DFT results

r2SCAN meta-GGA gives Nb5In (Cmmm) an interband ε2 (0.5 eV) of 99, an interband ε2 (0.75 eV) of 68, an interband ε2 (1 eV) of 49, an interband ε2 (1.25 eV) of 38, an interband ε2 (1.5 eV) of 34 and an interband ε2 (2 eV) of 28. r2SCAN meta-GGA gives Fe2WAl (Fm-3m) an interband ε2 (0.5 eV) of 33, an interband ε2 (0.75 eV) of 30, an interband ε2 (1 eV) of 30, an interband ε2 (1.25 eV) of 27, an interband ε2 (1.5 eV) of 27 and an interband ε2 (2 eV) of 23. r2SCAN meta-GGA gives tetragonal Ti-Al-Sn compound Ti₂AlSn (I4̄m2) an interband ε2 (3 eV) of 13 and an interband ε2 (5 eV) of 13. r²SCAN+rVV10 predicts that CoPd2Te6 (C2/m) has an interband ε2 (0.5 eV) of 66, an interband ε2 (0.75 eV) of 56, an interband ε2 (1 eV) of 47, an interband ε2 (1.25 eV) of 37, an interband ε2 (1.5 eV) of 32 and an interband ε2 (2 eV) of 23. r²SCAN+rVV10 gives tetragonal rubidium silver bromide RbAg₂Br₄ (P4₂/mmc) an interband ε2 (3 eV) of 0.24 and an interband ε2 (5 eV) of 0.81. r2SCAN meta-GGA gives cubic yttrium tin boride Y₃SnB (Pm3̄m) an interband ε2 (3 eV) of 19 and an interband ε2 (5 eV) of 7.2. r2SCAN meta-GGA gives rhombohedral Rh-Pt-Ga compound RhPt₈Ga₆ (R3̄) an interband ε2 (0.5 eV) of 60, an interband ε2 (0.75 eV) of 42, an interband ε2 (1 eV) of 27, an interband ε2 (1.25 eV) of 24, an interband ε2 (1.5 eV) of 24 and an interband ε2 (2 eV) of 18. r2SCAN meta-GGA predicts that rhombohedral La-Ir-In compound La₃Ir₈In (R3m) has an interband ε2 (3 eV) of 14 and an interband ε2 (5 eV) of 10.